At the SCAN+rVV10 level, MgSe (magnesium selenide) (R3m) shows an atomic volume of 25.9 Å3/atom.

According to HSE06 hybrid DFT, AlO6Pb2Ta (Fm-3m) (at p = 1.5 GPa) has an a-axis lattice constant of 7.818 Å, a crystallographic density Dx of 9.986 g cm⁻³, a mean nearest-neighbor separation of 2.098 Å, a shortest Pb–X distance (X in the first shell) of 2.764 Å, a distance from lead to the furthest atom in its first coordination sphere of 2.764 Å and a relative volume change of -0.769 %.

At the r2SCAN meta-GGA level, ordered Zr0.5Ti2.5Co2 (P4/mmm) shows an elastic stiffness constant C11 of 251 GPa, an elastic stiffness constant C12 of 81.9 GPa, an elastic stiffness constant C13 of 98.1 GPa, an elastic stiffness constant C33 of 198 GPa, an elastic stiffness constant C44 of 80.9 GPa and an elastic stiffness constant C66 of 75.1 GPa.

At the r2SCAN+rVV10 level, Ba6GaI5 (C2/m) shows a distance between the nearest barium and gallium atoms of 3.25 Å and a distance between the nearest barium and iodine atoms of 3.51 Å.

According to r2SCAN+rVV10, ordered Y2Sn0.25Ge0.75Te (R-3m) has a plasma frequency of 1.32 eV, an rms electron group velocity at EF of 4.02 ×10⁵ m/s, a resistivity–mean free path product (ρλ) of 121 ×10⁻¹⁶ Ω m², a lowest free-carrier plasma energy of 1.30 eV, an ωp,max of 1.35 eV and a ρ0λ along the best axis of 117 ×10⁻¹⁶ Ω m².

At the r2SCAN meta-GGA level, EuPa2O6 (P-3m1) shows a calculated Eg (insulating spin channel) of 3.81 eV.

At the rVV10 level, CoS2Zn (P-4m2) (lattice parameters set to ZnCoSe2 values) shows a mean nearest-neighbor separation of 2.388 Å and an average S-site bond length (4 nearest neighbors) of 2.388 Å.

According to r2SCAN+U and HSE06, ZrVF6 (Fm-3m) has an εs of 4.5.

According to r2SCAN+rVV10, PRbSSe2 (Immm) has an average on-site force constant of Rb of 24 N/m, an average on-site force constant of P of 316 N/m, an average on-site force constant of Se of 119 N/m and an average on-site force constant of S of 144 N/m.

According to r2SCAN meta-GGA, CuLaPt2Sc (I-4m2) has a σ_abs/V for a small spherical nanoparticle in water at λ = 400–700 nm of 17 μm²/μm³ and a σ_abs/V for a small spherical nanoparticle in water at λ = 700–1350 nm of 7.4 μm²/μm³.

According to HSE06 hybrid DFT, interstitial H in BaMg2Sb2 (P-3m1) has a transition level ε(−/+) measured from the VBM of 0.49 eV and a transition level ε(−/+) measured down from the CBM of 0.87 eV.

According to r2SCAN+rVV10, HfNa2Sc2Se6 (C2/m) has a me* (DOS) of 1.8 m_e, a Nc at 300 K of 6e+19 per cm³, an energy difference between the first and second conduction bands of 0.22 eV, a hole effective mass mh* of 0.53 m_e, a valence-band density-of-states effective mass of 1.3 m_e and a VB effective density of states at 300 K of 3.7e+19 per cm³.

At the r2SCAN meta-GGA level, FGaO4S (P-1) (temp. 600 K) shows a lattice contribution to the thermal conductivity of 2.3 W/m-K, a κL (isotopically pure) of 2.3 W/m-K, a phonon thermal conductivity κph in grains of size 100 nm of 2.1 W/m-K, a lattice heat diffusivity of 0.73 mm²/s, an isochoric volumetric heat capacity of 3.12 MJ/(m³ K) and a heat-capacity-weighted anharmonic linewidth (% of frequency) of 4.4.

According to r2SCAN meta-GGA, stannite CuZn2InS4 (I-42m) has a hole effective mass in the Fröhlich model of 0.91 m_e and an electron Fröhlich mass of 0.17 m_e.

At the HSE06 hybrid DFT level, Mn on Cr's site in K3MnCrO8 (R3m) (remark: further charges may be stable) shows a transition level ε(0/+) measured from the VBM of 1.14 eV and a transition level ε(0/+) measured down from the CBM of 0.91 eV.

According to r2SCAN meta-GGA, C7ScY12 (R-3) has an elastic stiffness constant C15 of -3.1 GPa.

At the r2SCAN meta-GGA level, Ag6Ge4P12SSi6 (I-43m) shows an elastic shear modulus of 25 GPa and a Young's modulus of elasticity of 68 GPa.

At the GGA-PBEsol level, CdIn (I41md) shows an atomic volume of 23.9 Å3/atom.

According to r2SCAN meta-GGA, the (110) facet of Cr3Ga (Pm-3n) (terminated by a half layer of Ga over 2 Cr) has a workfunction of 4.37 eV.

According to r2SCAN shifted to the HSE06 gap, ordered Cs0.2Rb0.8F (C2/m) has a direct-transition absorption onset at α = 1 × 10⁴ cm⁻¹ of 7.73 eV, a calculated optical absorption onset relative to Eg of 0.22 eV, a direct-transition absorption onset at α = 10 × 10⁴ cm⁻¹ of 8.61 eV, a direct contribution to the absorption coefficient at 589 nm of 0.00 per μm and an ideal solar cell efficiency for a 0.5 μm thick absorber with direct absorption only of 0.0 %.

According to HSE06 + SOC, holes in the valence band of Ca5Se6Sr (C2/m) has a S (900 K, doping 1e+18 cm⁻³) of 633 μV/K, a S (900 K, doping 1e+19 cm⁻³) of 435 μV/K, a S (900 K, doping 1e+20 cm⁻³) of 244 μV/K and a S (900 K, doping 1e+21 cm⁻³) of 98 μV/K.

According to r2SCAN meta-GGA, Au3Ti2Zn (P-3m1) has a plasma frequency of 2.83 eV, an rms electron group velocity at EF of 3.05 ×10⁵ m/s, a resistivity–mean free path product (ρλ) of 21.3 ×10⁻¹⁶ Ω m², a lowest free-carrier plasma energy of 2.77 eV, an ωp,max of 2.95 eV and a ρ0λ along the best axis of 19.6 ×10⁻¹⁶ Ω m².

At the r2SCAN meta-GGA level, glassy WIrAu (atomic ratio W:Ir:Au = 55:40:5) (remark: a learned potential made the glass) shows a mass density ρm of 19.7 g cm⁻³.

According to HSE06 hybrid DFT, CuRh2Sr3 (R-3c) has a density of states within about 0.4 eV of the Fermi energy of 0.385 states/eV per atom.

At the r2SCAN meta-GGA level, Al13Pd2 (P-1) shows a ħω_p (intraband, unscreened) of 6.65 eV, a smallest eigenvalue of the unscreened plasma frequency tensor of 5.95 eV, an energy of the lowest plasmon mode of 16.30 eV, a localized surface plasmon resonance quality factor −ε1/ε2 at 633 nm of 0.98, a solar-weighted absorptance of an optically thick sample of 18 % and a visible light transmittance of a 10 nm film of 11 %.

According to r2SCAN+U, F18Mn7 (P-1) has an electron m* at 8° relative to the a axis of 2.4 m_e and an electron effective mass at 11° from [111] of 6.7 m_e.

According to r2SCAN shifted to the HSE06 gap, Nb3O24P6Ru (R3) has a refractive index at 589 nm (E ⊥ c) of 2.04 and a refractive index nc at 589 nm of 1.97.

At the r2SCAN+rVV10 level, CaLa2Te4 (P2/m) shows a La 5d orbital occupancy per atom of 1.9, a La 4f orbital occupancy per atom of 0.2, an occupied La 4f band center relative to the valence band maximum of -1.00 eV, a Te 5s orbital occupancy per atom of 1.8, an occupied Te 5s band center relative to the valence band maximum of -10.00 eV and a Te 5p orbital occupancy per atom of 4.8.

At the r2SCAN meta-GGA level, K3PdIn2O6 (C2/m) shows a calculated band gap of 1.20 eV.

According to r2SCAN meta-GGA, CGeSi5Sn (Pmm2) ([001]–[010] shear strain: +4.5%) has a lowest optical-branch frequency at the BZ center (negative for an imaginary mode) of 76.59 1/cm.

At the r2SCAN+rVV10 level, Sb2OS2 (P4/nmm) shows an energy of exfoliation of 31.6 meV/Å^2, a monolayer ionization potential of 4.553 eV, an isolated-layer net areal moment density m/A of 0 μB per nm², a calculated monolayer Eg,dir − Eg of 0.07 eV and a calculated bandgap difference ΔEg (isolated layer minus bulk crystal) of 0.09 eV.

According to r2SCAN+rVV10, RbLuNiS3 (P21/m) has a hole effective mass along [010] of 0.43 m_e, an effective mass of holes in the [101] direction of 2.0 m_e and a hole mass mh at 3 degrees from [10−1] of 32 m_e.